crystal	symmetry	case	method	result
K2 Mg1 Pu1 Se4	#10	-	r²SCAN+rVV10	energy above hull (E_hull) 15 meV per atom; energy of cohesion 3.83 eV atom⁻¹; mass per unit volume 4.99 g/cc; E_form (SOC) -1.567 eV atom⁻¹
MgCoRuSn	F-43m	-	DFT (r2SCAN)	unscreened Drude ħω_p 4.32 eV; lowest bulk plasmon energy 18.26 eV; localised surface plasmon Q factor (−ε_1/ε_2) for 633 nm light 0.24; absorptance averaged over the solar spectrum in the opaque limit 43 %; daylight transmittance of a 10 nm film 29 %; avg. Im ε_inter for λ from 800 to 2500 nm 29
Fe1 O6 Sr3 Y1	#167	temp. 300 K	r²SCAN+U	κ_L,a 4.2 W/mK; b-direction phonon thermal conductivity k_ph 4.2 W/mK; κ_ph ∥ c 7.7 W/mK
Hf3 K1 O2	#71	-	hybrid DFT (HSE06)	formation enthalpy -1.15 eV atom⁻¹